Experimental results

Measurements on RbAl(NH2)4 (P4/n, Z = 2) yield a cell volume of 295.4 Å³.